Simulation summary

Sr2HfNbO6 (Pmmm) / PBEsol / unit cell volume: 133.6 Å³ / number of atoms in the cell: 10 / volume per atom: 13.36 Å³
cubic Nb<sub>3</sub>Ru (Fm-3m) / OFR2 / unit cell volume: 261.7 Å³ / number of formula units Z: 4 / volume per atom: 16.35 Å³